First-principles data

DFT (PBE) run on Pb3 S1 Se2(001) surface (No. 71), t_film = 13.0 Å finished: surface ionization energy = 4.71 eV
r2SCAN+rVV10 run on Ce2 Li1 N3(103) surface (No. 71) finished: surface ionization energy = 3.25 eV
optB88-vdW run on Al1 F1 Hf1 N2(11-20) surface (No. 187), t_film = 11.6 Å finished: surface ionization energy = 4.27 eV